{"formula": "orthorhombic PaNiBaS₃", "sg": "Cmcm", "xc": "r²SCAN", "largest spin moment within a sphere [μB]": 0.68, "best other order less best altermagnet [meV per magnetic atom]": -3.0}
{"formula": "V2O3", "sg": "P1", "experimental value": "V2O3 (phase not stated): ordered moment 1.2 μB (for V, antiferromagnetic insulating phase)", "xc": "r2SCAN+U", "largest spin moment within a sphere [μB]": 1.48}